[r²SCAN] Tl₂(HF₂)₂F in P1̄: mean Bader charge (Tl) = 1.16 e, mean Bader charge (H) = 0.73 e, mean Bader charge (F) = -0.76 e